DFT results

## orthorhombic SiI2F2 (space group Fmm2, #42)
diffusion Monte Carlo on cohesion (with LDA's fixed nodes) results
DMC cohesive energy: 3.66 eV/atom

## Cs2SiS3 (space group C2/m)
diffusion Monte Carlo on cohesion (with LDA's fixed nodes) results
DMC cohesive energy: 3.87 eV/atom

## tetragonal C3H6ON2 (space group I4_1/a, #88)
diffusion Monte Carlo on cohesion (with LDA's fixed nodes) results
DMC cohesive energy: 4.48 eV/atom

## tetragonal BaBe2N2 (space group I4/mcm, #140)
diffusion Monte Carlo on cohesion (with LDA's fixed nodes) results
DMC cohesive energy: 4.82 eV/atom

## LiSb3O4Cl2 (space group Amm2)
diffusion Monte Carlo on cohesion (with LDA's fixed nodes) results
DMC cohesive energy: 3.82 eV/atom

## orthorhombic Ca3MgTe4 (space group Cmmm, #65)
diffusion Monte Carlo on cohesion (with LDA's fixed nodes) results
DMC cohesive energy: 3.793 eV/atom

## trigonal AlSiCN (space group P3m1, #156)
diffusion Monte Carlo on cohesion (with LDA's fixed nodes) results
DMC cohesive energy: 6.12 eV/atom